[r²SCAN] TiMo5Ga2 in P-4m2: states at the Fermi level per eV per atom of its element (Ti 3d) = 0.94, states at the Fermi level per eV per atom of its element (Mo 4d) = 0.54, states at the Fermi level per eV per atom of its element (Ga 4s) = 0.031, states at the Fermi level per eV per atom of its element (Ga 4p) = 0.19
[r²SCAN] LaZnSn2 in P4/nmm: electrons per atom (filled shells, Sn 5s) = 1.5, band centre from the Fermi level (filled shells, Sn 5s) = -7.03 eV, electrons per atom (filled shells, Sn 5p) = 2.9, band centre from the Fermi level (filled shells, Sn 5p) = -2.11 eV
[r2SCAN shifted to the HSE06 gap] Rb₂LaSmO₄ in P2/m (remark: 4f levels left out): onset of direct absorption at 1 per μm = 4.90 eV, calculated onset above band gap = 0.22 eV, onset of direct absorption at 10 per μm = 5.40 eV, direct absorption at 589 nm = 0.00 per μm, efficiency of an ideal solar cell 0.5 μm thick by direct absorption = 0.0 %
[r2SCAN+rVV10 with HSE06 band edges] CaTiO₃(001) (Pnma)/Cu₃TaS₄(110) (P-43m) interface: valence offset (film less substrate) = -1.92 eV, conduction offset (film less substrate) = -0.84 eV